MnPd<sub>4</sub>PtAs in No. 123; r2SCAN meta-GGA; magnetization 0.49 T; spin polarization ratio at the Fermi level 39 %
RbRhNp2S4 in Cmcm; r2SCAN meta-GGA; magnetization 0.41 T; spin polarization ratio at the Fermi level 52 %